DFT results

PdPr2BaO5 (P4/mbm), absolute temperature 600 K / r²SCAN / frequency below which phonons contribute 50% of κ_L in 100 nm grains: 93 cm-1 / frequency below which phonons contribute 90% of κ_L in 100 nm grains: 379 cm-1
NbRhBa2O6 (Fm-3m), absolute temperature 600 K / r²SCAN / frequency below which phonons contribute 50% of κ_L in 100 nm grains: 112 cm-1 / frequency below which phonons contribute 90% of κ_L in 100 nm grains: 331 cm-1
SnHgCu2Te3S (Cm), absolute temperature 300 K / r2SCAN+rVV10 / frequency below which phonons contribute 50% of κ_L in 100 nm grains: 35 cm-1 / frequency below which phonons contribute 90% of κ_L in 100 nm grains: 82 cm-1
VZrSi2O7 (C2), absolute temperature 600 K / r2SCAN+U / frequency below which phonons contribute 50% of κ_L in 100 nm grains: 87 cm-1 / frequency below which phonons contribute 90% of κ_L in 100 nm grains: 337 cm-1
MgSO4 (Cmcm), at 300 K / r²SCAN / frequency below which phonons contribute 50% of κ_L in 100 nm grains: 130 cm-1 / frequency below which phonons contribute 90% of κ_L in 100 nm grains: 241 cm-1
SrZnAs2O7 (P21/c), at 600 K / r²SCAN / frequency below which phonons contribute 50% of κ_L in 100 nm grains: 50 cm-1 / frequency below which phonons contribute 90% of κ_L in 100 nm grains: 154 cm-1
Al3BC3 (P63cm), absolute temperature 300 K / r²SCAN / frequency below which phonons contribute 50% of κ_L in 100 nm grains: 165 cm-1 / frequency below which phonons contribute 90% of κ_L in 100 nm grains: 324 cm-1
Zn2CaSb2 (P-3m1), absolute temperature 300 K / r2SCAN+rVV10 / frequency below which phonons contribute 50% of κ_L in 100 nm grains: 46 cm-1 / frequency below which phonons contribute 90% of κ_L in 100 nm grains: 124 cm-1